DFT results

- La2Ag3Au4 [Fmmm]: DFT (r2SCAN) E above hull 56 meV per atom, crystal binding energy relative to isolated atoms 3.89 eV per atom, total density of states (TDOS) at E$_F$ 0.56 per eV per atom, γ$_{band}$ 11.79 mJ/(mol K²), ρ 11.87 g/cm3, energy of formation including the spin-orbit interaction -0.535 eV per atom
- Y$_5$Pt$_2$In$_4$ [#55]: DFT (r2SCAN) E above hull 0.0 meV per atom, crystal binding energy relative to isolated atoms 4.72 eV per atom, total density of states (TDOS) at E$_F$ 0.54 per eV per atom, γ$_{band}$ 14.1 mJ/(mol K²), ρ 8.00 g/cm3, energy of formation including the spin-orbit interaction -0.940 eV per atom